Computed values

With DFT-r2SCAN, we obtain for a (1 0 0)-oriented Be1 Ge1 N2 surface [Pna2₁] (10.3 Å thin film) a surface EA of 3.98 eV. Calculations on a 2D sheet of zirconium sulfide (ZrS₃) [P2₁/m] (2L) with HISS yield a surface EA of 4.61 eV.